{"formula": "KNaCdS2", "sg": "P2/c", "xc": "PBEsol", "unit cell volume (10 atoms) [Å³]": 324.8}
{"formula": "MgWC2", "sg": "R-3m", "xc": "r²SCAN", "unit cell volume (hexagonal axes) [Å³]": 130.1, "number of formula units Z": 3, "volume per atom [Å³]": 10.84}
{"formula": "SrTh(CN2)3", "sg": "R3", "xc": "r²SCAN", "unit cell volume (hexagonal axes) [Å³]": 624.7, "number of atoms in the cell": 33}
{"formula": "OsO2", "sg": "P42/mnm", "xc": "r²SCAN", "unit cell volume [Å³]": 64.50, "number of formula units Z": 2}
{"formula": "gamma-germanium(IV) nitride", "xc": "revTPSS", "unit cell volume (56 atoms) [Å³]": 573.7, "volume per atom [Å³]": 10.25}
{"formula": "Y2GaSn2Bi", "sg": "Amm2", "xc": "PBE", "unit cell volume (12 atoms) [Å³]": 321.0}
{"formula": "magnesium plumbide", "sg": "Fm-3m", "xc": "PBE+D3(BJ)", "unit cell volume [Å³]": 314.5, "number of atoms in the cell": 12, "volume per atom [Å³]": 26.21}
{"formula": "B-tantalum(V) oxide", "xc": "PBEsol", "unit cell volume [Å³]": 336.0, "number of formula units Z": 4}
{"formula": "Hg2Si2O5", "sg": "C2", "xc": "r²SCAN", "unit cell volume (Z = 2) [Å³]": 300.4}
{"formula": "V2Mn3Al", "sg": "Cmmm", "xc": "r²SCAN", "remark": "doubtful", "unit cell volume [Å³]": 164.0, "number of atoms in the cell": 12}
{"formula": "Cs2AgCrI6", "sg": "R-3m", "xc": "r2SCAN+rVV10", "unit cell volume (hexagonal axes) [Å³]": 2309, "number of formula units Z": 6, "volume per atom [Å³]": 38.48}
{"formula": "Cu2InF8", "sg": "C2/m", "xc": "r²SCAN", "unit cell volume (Z = 2) [Å³]": 266.9, "volume per atom [Å³]": 12.13}